Simulation summary

| Crystal | Space group | Theory | Result |
|---|---|---|---|
| Li4SrBi2 | R-3m | DFT (PBEsol) | unit cell volume (hexagonal axes) 500.6 Å³; number of formula units Z 3; volume per atom 23.84 Å³ |
| GeSb2Se4 | R3m | DFT-LDA | unit cell volume (hexagonal axes) 510.1 Å³; number of formula units Z 3 |